First-principles data

Sr3AcMn2O8 (Amm2) by r2SCAN+U → per-axis rms displacement of Sr atoms from equilibrium at 0 K 0.039 Å, per-axis rms displacement of Mn atoms from equilibrium at 0 K 0.035 Å, per-axis rms displacement of Ac atoms from equilibrium at 0 K 0.028 Å, per-axis rms displacement of O atoms from equilibrium at 0 K 0.059 Å